DFT results

Calculations on Cd vacancy in Mg2CdO3 (space group P-3m1) (in the growth that favours it most) with r2SCAN with HSE06 band edges yield a defect formation energy at the valence band maximum (q = +2) of 2.50 eV, a defect formation energy at the valence band maximum (q = +1) of 3.43 eV, a defect formation energy at the valence band maximum (q = 0) of 3.81 eV, a defect formation energy at the valence band maximum (q = -1) of 3.94 eV and a defect formation energy at the valence band maximum (q = -2) of 5.22 eV.
With r2SCAN with HSE06 band edges, we obtain for Ho_{Sr} in strontianite (SrCO₃) (under the most favorable growth conditions for the defect) a defect formation energy at the valence band maximum (q = +1) of -2.60 eV, a defect formation energy at the valence band maximum (q = 0) of 2.69 eV and a defect formation energy at the valence band maximum (q = -1) of 6.44 eV.
With r2SCAN with HSE06 band edges, we obtain for V_{O} in CaBi₂O₄ (space group No. 12) (4i site at (0.37, 0, 0.04), under the growth conditions most favorable for the defect) a defect formation energy at the valence band maximum (q = +2) of -2.86 eV and a defect formation energy at the valence band maximum (q = 0) of 1.93 eV.
With r2SCAN with HSE06 band edges, we obtain for V_{Mg} in pyrite-type MgSe₂ (under the most favorable growth conditions for the defect) a defect formation energy at the valence band maximum (q = -2) of 3.54 eV.
With r2SCAN with HSE06 band edges, we obtain for N_{O} in AgMgAsO₄ (space group No. 82) (Δμ from equilibrium with the host's decomposition products) (remark: further charges may be stable) a defect formation energy at the valence band maximum (q = 0) of 4.32 eV and a defect formation energy at the valence band maximum (q = -1) of 6.65 eV.
With r2SCAN with HSE06 band edges, we obtain for La_{Sr} in Ba₄SrO₅ (space group No. 87) (under the most favorable growth conditions for the defect) a defect formation energy at the valence band maximum (q = +1) of -3.56 eV and a defect formation energy at the valence band maximum (q = 0) of -0.07 eV.
Calculations on Bi vacancy in SrBiS2F (space group P4/nmm) (in the growth that favours it most) with r2SCAN+rVV10 with HSE06 band edges (remark: By its imaginary polar vibration the perfect crystal would distort at 0 K, and these numbers are for the undistorted form) yield a defect formation energy at the valence band maximum (q = +3) of -0.03 eV, a defect formation energy at the valence band maximum (q = +2) of 0.37 eV, a defect formation energy at the valence band maximum (q = +1) of 0.51 eV, a defect formation energy at the valence band maximum (q = 0) of 1.40 eV, a defect formation energy at the valence band maximum (q = -1) of 1.71 eV and a defect formation energy at the valence band maximum (q = -2) of 3.21 eV.
Calculations on F_{O} in Pb₅ZrTi₄O₁₅ (space group No. 35) (2b site (0, 0.5, 0.89), under growth conditions most favorable to the defect) with r2SCAN with HSE06 band edges (remark: further charges may be stable) yield a defect formation energy at the valence band maximum (q = +1) of -1.66 eV.
With r2SCAN with HSE06 band edges, we obtain for P_{Si} in baghdadite (Ca₃ZrSi₂O₉) (site 4e, (x, y, z) = (0.4, 0.14, 0.81), μ limit with the lowest defect E_form) (remark: further charges may be stable) a defect formation energy at the valence band maximum (q = +1) of -3.33 eV, a defect formation energy at the valence band maximum (q = 0) of 1.57 eV and a defect formation energy at the valence band maximum (q = -1) of 6.50 eV.
With r2SCAN+rVV10 with HSE06 band edges, we obtain for Hᵢ in wurtzite CdS (under the most favorable growth conditions for the defect) a defect formation energy at the valence band maximum (q = +1) of 0.23 eV and a defect formation energy at the valence band maximum (q = -1) of 4.15 eV.
With r2SCAN with HSE06 band edges, we obtain for Oᵢ in TiSn₂O₄ (space group No. 135) (under the most favorable growth conditions for the defect) (remark: further charges may be stable) a defect formation energy at the valence band maximum (q = 0) of 2.02 eV and a defect formation energy at the valence band maximum (q = -2) of 4.10 eV.
With r2SCAN with HSE06 band edges, we obtain for V_{Zn} in defect spinel Zn₂Ti₃O₈ (under the most favorable growth conditions for the defect) (remark: further charges may be stable) a defect formation energy at the valence band maximum (q = +2) of 0.91 eV, a defect formation energy at the valence band maximum (q = +1) of 2.60 eV, a defect formation energy at the valence band maximum (q = 0) of 4.63 eV and a defect formation energy at the valence band maximum (q = -2) of 6.59 eV.
With r2SCAN+rVV10 with HSE06 band edges, we obtain for Sc_{Mg} in B3 MgSe (under the most favorable growth conditions for the defect) (remark: further charges may be stable) a defect formation energy at the valence band maximum (q = +1) of -1.74 eV.
With r2SCAN with HSE06 band edges, we obtain for Hᵢ in CaB₂C₂ (space group No. 140) (under the most favorable growth conditions for the defect) a defect formation energy at the valence band maximum (q = +1) of 0.54 eV, a defect formation energy at the valence band maximum (q = 0) of 1.51 eV and a defect formation energy at the valence band maximum (q = -1) of 2.69 eV.
Calculations on Mgᵢ in Mg₆SnO₈ (space group No. 225) (under the most favorable growth conditions for the defect) with r2SCAN with HSE06 band edges (remark: further charges may be stable; The perfect crystal gains by a distortion that a defect or a carrier set off in another calculation, so it is probably unstable at 0 K, and these numbers are for the undistorted form) yield a defect formation energy at the valence band maximum (q = +2) of -6.55 eV and a defect formation energy at the valence band maximum (q = +1) of -1.10 eV.
Calculations on V_{Cu} in AgCuZnSiTe₄ (space group No. 82) (under the most favorable growth conditions for the defect) with r2SCAN+rVV10 with HSE06 band edges yield a defect formation energy at the valence band maximum (q = 0) of 0.24 eV and a defect formation energy at the valence band maximum (q = -1) of 0.28 eV.
Calculations on F_{O} in BiScO₃ (space group No. 161) (under the most favorable growth conditions for the defect) with r2SCAN with HSE06 band edges yield a defect formation energy at the valence band maximum (q = +1) of -2.05 eV, a defect formation energy at the valence band maximum (q = 0) of 1.39 eV and a defect formation energy at the valence band maximum (q = -1) of 4.98 eV.
Calculations on Cl_{O} in Ca₂ZnO₃ (space group No. 36) (8b site (0.15, 0.18, 0.51), under growth conditions most favorable to the defect) with r2SCAN with HSE06 band edges (remark: further charges may be stable) yield a defect formation energy at the valence band maximum (q = -1) of 7.06 eV.
Calculations on N_{S} in Cd₄SeS₃ (space group No. 31) (Wyckoff site 2a, (x, y, z) = (0, 0.83, 0.11), atomic chemical potentials minimizing the defect formation energy) with r2SCAN+rVV10 with HSE06 band edges yield a defect formation energy at the valence band maximum (q = +2) of 3.06 eV, a defect formation energy at the valence band maximum (q = 0) of 3.36 eV and a defect formation energy at the valence band maximum (q = -1) of 3.98 eV.
With r2SCAN with HSE06 band edges, we obtain for V_{N} in Zn₂GaPN₄ (space group No. 82) (Δμ from equilibrium with the host's decomposition products) (remark: further charges may be stable) a defect formation energy at the valence band maximum (q = +3) of -0.74 eV, a defect formation energy at the valence band maximum (q = +2) of -0.17 eV, a defect formation energy at the valence band maximum (q = +1) of 0.36 eV, a defect formation energy at the valence band maximum (q = 0) of 2.82 eV, a defect formation energy at the valence band maximum (q = -1) of 5.91 eV and a defect formation energy at the valence band maximum (q = -2) of 10.33 eV.